Calculated properties

crystal; space group; theory; result
Sn6SiGeO16; Immm; PBE; "volume of the unit cell 557.7 Å³; number of formula units Z 2"
calcium fluoride; P4₂/mnm, #136; PW91; volume of the unit cell (6 atoms) 97.97 Å³
YRh6As4; P-6m2; r2SCAN; unit cell volume (11 atoms) 170.9 Å³
NiFeO(AsO₄); P1̄, #2; HSE06; unit cell volume (32 atoms) 349.1 Å³
Sc₂HfZn₆; P6/mmm, #191; r2SCAN+SOC; cell volume V (9 atoms) 151.4 Å³
Pd₄GeSi; P6̄m2, #187; PET-OMat-S (machine-learned potential); "unit-cell volume 89.25 Å³; number of formula units Z 1"
Ni2SnTe3; P21; r2SCAN; "unit cell volume 256.6 Å³; number of atoms in the cell 12"
La2NiAl8; P4/mmm; PBE; "unit cell volume 219.8 Å³; number of formula units Z 1; volume per atom 19.98 Å³"